Crystal; Space group; Functional; Result
Ca2NiAgN; P4/mmm; r²SCAN; "cell volume V 90.70 Å³; number of formula units Z 1"
orthorhombic TiMoPt2Al4; Pmmm; GGA-PBEsol; volume of the conventional unit cell (Z = 1) 118.3 Å³